Simulation summary

Compound & Space group & Theory & First phononic band gap edge ratio from a machine-learned interatomic potential (upper/lower, 1 when there is no gap) & Zero-point energy from a machine-learned potential [meV per atom] & Harmonic lattice entropy at 298 K from ML force field phonons [J/(mol K)] \\
\hline
orthorhombic BaGe$_{4}$Rh$_{2}$S$_{6}$ & Pbca & a learned potential, harmonic, on a structure that the potential relaxed and DFT didn't & 1.12 & 41.3 & 359 \\